Computed values

[SevenNet-0+D3(BJ) (machine-learned potential)] cubic ordered Cs0.25Rb0.75H (No. 221): unit cell volume (8 atoms) = 225.7 Å³
[SevenNet-l3i5 (machine-learned potential)] hexagonal Ta3Co3Ge2Si (No. 174): volume of the unit cell (Z = 1) = 125.8 Å³
[r2SCAN] cubic RhGaGe (No. 216): unit cell volume (12 atoms) = 201.8 Å³
[r2SCAN] orthorhombic Cd6Zn(SH)S6Cl (No. 31): cell volume V = 768.3 Å³, number of formula units Z = 2
[PBE] PtPdRu2Si4 (Pm): unit cell volume = 114.2 Å³, number of formula units Z = 1
[r²SCAN+U] triclinic SrCuO2(O2) (No. 2): unit cell volume (12 atoms) = 159.1 Å³
[r2SCAN] monoclinic Cs2Sc2Sn3O10 (No. 12): cell volume = 509.3 Å³, number of atoms in the cell = 34, volume per atom = 14.98 Å³
[r2SCAN] C54 TiGe2: cell volume = 380.0 Å³, number of atoms in the cell = 24, volume per atom = 15.83 Å³
[r²SCAN+D3(BJ)-ATM] rhombohedral HfPt2S6 (No. 148): cell volume (hexagonal axes, 27 atoms) = 558.6 Å³, volume per atom = 20.69 Å³
[LDA] 3C-GaP: unit cell volume (Z = 4) = 156.6 Å³
[r2SCAN] tetragonal Ce3Fe2O9 (No. 123): conventional cell volume = 190.7 Å³, number of formula units Z = 1
[r²SCAN+rVV10] rhombohedral Mg3In2Se6 (No. 166): cell volume (hexagonal axes, Z = 3) = 810.5 Å³
[r2SCAN] hexagonal GdNiPb (No. 189): cell volume V (9 atoms) = 190.4 Å³
[PBEsol+SOC] diamond-cubic Ge (Fd-3m): unit cell volume (8 atoms) = 182.6 Å³
[SCAN] Ta4AlC3 MAX phase: conventional cell volume = 201.6 Å³, number of formula units Z = 2
[r²SCAN+rVV10] monoclinic NbVSe6 (No. 6): unit-cell volume = 168.2 Å³, number of formula units Z = 1